{"formula": "orthorhombic BeSiN2", "sg": "Pna21", "case": "interstitial Na", "xc": "r2SCAN", "E_b of one added Na atom [eV]": -8.02, "single-Na insertion potential [V]": -8.02, "lattice volume expansion due to a single sodium interstitial [Å^3]": 16.2, "net cell magnetic moment change ΔM for one added Na atom [μ_B]": 1}